{"compound": "MnB2O4", "space_group": "P21/c", "method": "r2SCAN+U", "unit cell volume [Å³]": 466.5, "number of atoms in the cell": 56}
{"compound": "trigonal In5Ga3Te8", "space_group": "P3m1", "method": "rev-vdW-DF2", "unit cell volume [Å³]": 546.6, "number of formula units Z": 1}
{"compound": "monoclinic MgAg2", "space_group": "C2/c", "method": "PET-MAD-S 1.6 (machine-learned potential)", "unit cell volume [Å³]": 213.3, "number of formula units Z": 4}
{"compound": "orthorhombic ScCoSn3", "space_group": "Cmmm", "method": "r²SCAN", "cell volume (20 atoms) [Å³]": 442.6}
{"compound": "half-Heusler NbCoSb", "method": "r²SCAN", "unit cell volume [Å³]": 210.4, "number of formula units Z": 4}
{"compound": "monoclinic In2Te2BrCl", "space_group": "Pm", "method": "r2SCAN+rVV10", "volume of the conventional unit cell [Å³]": 408.5, "number of formula units Z": 2}
{"compound": "ZnCd3O4", "space_group": "P-43m", "method": "LDA", "cell volume (8 atoms) [Å³]": 116.2}
{"compound": "In2NP", "space_group": "Pmc21", "method": "r²SCAN", "unit-cell volume [Å³]": 161.3, "number of formula units Z": 2, "volume per atom [Å³]": 20.16}
{"compound": "trigonal Mg6Se5O", "space_group": "P31m", "method": "BLYP", "conventional cell volume (Z = 1) [Å³]": 296.6}
{"compound": "BaSrSeTe", "space_group": "R3m", "method": "PBEsol+D3", "cell volume V (hexagonal axes) [Å³]": 418.8, "number of atoms in the cell": 12}
{"compound": "monoclinic Fr2PuTe3", "space_group": "C2/m", "method": "r2SCAN+rVV10", "cell volume V [Å³]": 1089, "number of formula units Z": 4, "volume per atom [Å³]": 45.37}
{"compound": "monoclinic ordered WS1.5Se0.5", "space_group": "Cm", "method": "rev-vdW-DF2", "conventional cell volume [Å³]": 223.6, "number of atoms in the cell": 12}